Calculated properties

Formula	Symmetry	Method	Remark	Magnetic moment [μB/formula unit]
Cl7Cu2Pb2	C2/m	r2SCAN+rVV10	-	1.00
Cl6GeTlV	P312	r2SCAN+U+rVV10	-	2.00
Be36C30Mg2Ta8V3	P4/mmm	PBEsol	-	0.00
lithium nickel vanadate	P4_322	HSE06	the magnetic order is undecided	0.00
CoNi	Pm-3m	mBEEF	-	2.61
defect chalcopyrite mercury gallium selenide	I-4	r2SCAN	-	0.00
CoPd	Pm-3m	LDA	other calculations of this phase find no net moment	2.18
FeK3O5	I4/mcm	r2SCAN	-	1.00
Cr2PtSe2Te4	P3m1	revPBE	another spin order may be lower	5.21
Sc2SbTe5	I4/mmm	r2SCAN+rVV10	-	0.00
CsO6Te2Y	P-3	r2SCAN+rVV10	-	0.00
FeNbO2Se2	P2/m	LDA	another spin order may be lower	3.20
Co4NiPt	P6/mmm	BLYP	-	7.94
FeNiHg4	P6222	PBE	another spin order may be lower	2.96
spinel MgO4Rh2	-	r2SCAN+rVV10	-	0.00
AlCoPtTi	F-43m	BLYP	-	1.68
O2SbTl	Cc	r2SCAN	-	0.00
Ge2Mo2N5	R3m	r2SCAN	-	0.00
Cl4CsMo	P4/mmm	r2SCAN+U+rVV10	-	0.00
Cl4La2MnO2	P-4m2	r2SCAN+rVV10	-	0.00
ZrNiZn5	P4/mmm	r2SCAN	-	0.00
Cu4InMn	F-43m	GAM	-	4.28
Na2MnTiSe4	P2/m	r2SCAN	-	5.00
NaO8VW2	P2/c	PBE+U	-	0.00
C14 Fe2Mo	-	r2SCAN	-	5.36
FePd5	P-62m	PBEsol	doubtful: two programs disagree under PBEsol	4.87
HfMnSc2Se6	Fdd2	r2SCAN+rVV10	-	0.00
HfMn2Pd9	R-3m	PBE	-	0.00
MgO2V	C2/m	PBEsol	-	0.00
Ca2Cu9Au	Pmmm	r2SCAN	-	0.00
CuLa2MnO2PTe	P4/nmm	r2SCAN	-	0.00
F6Na2Pu	P321	r2SCAN	the magnetic order is undecided	4.00